Calculated properties

When CdCu3O4 in Pm is calculated with DFT-PBEsol, the conventional cell volume (Z = 1) is 94.96 Å³. We ran DFT (r2SCAN) on BiPaO4 in I4_1/amd and found that its unit cell volume (Z = 4) is 327.8 Å³ and its volume per atom is 13.66 Å³. We ran hybrid DFT (HSE06) on Fe14AlPb in Cmmm (remark: doubtful: the cell isn't fully relaxed) and found that its cell volume (Z = 2) is 430.6 Å³ and its volume per atom is 13.46 Å³. We ran PET-MAD-S 1.6 (machine-learned potential) on Si4Ge3C in P3m1 and found that its unit cell volume is 147.2 Å³ and its number of atoms in the cell is 8. When TiHf2ZrSi4 in Pmmm is calculated with PET-OMat-S (machine-learned potential), the unit cell volume is 137.7 Å³ and the number of formula units Z is 1. We ran DFT (r2SCAN) on Ti4Ta2Al3N3 in C2/c and found that its unit-cell volume is 637.9 Å³ and its number of formula units Z is 4. We ran DFT-PBEsol on Ga8Se in I4/mmm and found that its cell volume is 333.0 Å³ and its number of atoms in the cell is 18. We ran PBE+SOC on TaW2Cu in F-43m and found that its volume of the unit cell is 251.6 Å³ and its number of atoms in the cell is 16. We ran DFT-PBEsol on A-type Dy2O3 and found that its cell volume V is 66.15 Å³ and its number of formula units Z is 1. When TiSSe in Pc is calculated with DFT-PBEsol, the cell volume V is 306.1 Å³ and the number of atoms in the cell is 12. When Sc5PS4 in Immm is calculated with DFT (r2SCAN), the cell volume (20 atoms) is 358.0 Å³. When Sr2Ag2AsPO8 in Amm2 is calculated with MACE-MPA-0 (machine-learned potential), the unit cell volume is 427.8 Å³, the number of atoms in the cell is 28 and the volume per atom is 15.28 Å³.